Simulation summary

amorphous Zr59Ti31Ta10 oxide | r2SCAN with HSE06's shift (remark: a learned potential made the glass) | calculated Tauc gap 4.469 eV | refractive index at 633 nm 2.226
C<sub>30</sub>H<sub>24</sub>CdN<sub>4</sub>O<sub>8</sub> in P-1 | r2SCAN+SOC | valence spin splitting 0.00 meV | valence spin splitting coefficient α 0.00 eV Å | conduction spin splitting 0.00 meV | conduction spin splitting coefficient α 0.00 eV Å
NbPt<sub>2</sub>Ti in Cmmm | r2SCAN | mean Bader charge (Ti) 1.38 e | mean Bader charge (Nb) 1.12 e | mean Bader charge (Pt) -1.25 e
RuSi<sub>2</sub>Sr (001) in P2<sub>1</sub>/m | r2SCAN | work function 3.27 eV
Au2S in Pn-3m, holes | r2SCAN+SOC | Seebeck coefficient at 600 K (doping 1e+18 per cm³) 548 μV/K | Seebeck coefficient at 600 K (doping 1e+19 per cm³) 353 μV/K | Seebeck coefficient at 600 K (doping 1e+20 per cm³) 186 μV/K | Seebeck coefficient at 600 K (doping 1e+21 per cm³) 95 μV/K
Al<sub>2</sub>CNb<sub>3</sub> in P4<sub>1</sub>32, inner-shell 3d electrons of Nb atoms, reference: niobium, in space group 229 | r2SCAN | binding energy from the Fermi level 203.15 eV | binding energy shift 0.85 eV | initial state part of the shift 0.78 eV | screening part of the shift 0.07 eV
CuMnO<sub>2</sub> in C2/m, inner-shell 2p3/2 electrons of Mn atoms | r2SCAN+U | binding energy from the valence band top 642.24 eV
AgF<sub>8</sub>Na<sub>2</sub>Tc in Cmmm | r2SCAN | Neel temperature 48 K | mean field temperature 365 K | Curie Weiss temperature -296 K | magnon bandwidth 177 meV | fastest magnon speed 12 km/s
double perovskite BiNdO<sub>6</sub>Sr<sub>2</sub> (11-3), top layer 3 O, then O, from the bulk band edges | HSE06 (remark: 4f levels left out) | surface electron affinity 3.44 eV
O<sub>2</sub>Sc<sub>4</sub>Sn<sub>3</sub>Y<sub>2</sub> in I4/mmm | r2SCAN | magnetisation 0.030 T | spin polarisation at Fermi level -1 %
Sc4S in R-3m, at 1 GPa | MACE-MPA-0 (machine-learned potential) | lowest optical phonon at the zone centre (negative if imaginary) 74.70 cm⁻¹
sanmartinite (O<sub>4</sub>WZn) | r2SCAN | highest phonon frequency 912 cm-1 | mean phonon frequency 378 cm-1 | Debye temperature of the mean phonon frequency 726 K | widest phonon gap 0 cm-1 | zero point energy 70.3 meV/atom | isochoric specific heat at 298 K 0.356 J/(g K)